Simulation summary

crystal	symmetry	method	result
CaCr4S8	R-3m	DFT-r2SCAN	energy above hull 61 meV/atom; cohesive energy 4.17 eV/atom; states at Fermi level 0.45 per eV per atom; unenhanced Sommerfeld coefficient 13.9 mJ/(mol K²); density 3.12 g/cm³
Ba12Pt2Bi5	C2/m	r2SCAN+rVV10	energy above hull 100 meV/atom; cohesive energy 3.64 eV/atom; states at Fermi level 0.15 per eV per atom; unenhanced Sommerfeld coefficient 6.8 mJ/(mol K²); density 5.53 g/cm³; formation energy with spin-orbit coupling -0.895 eV/atom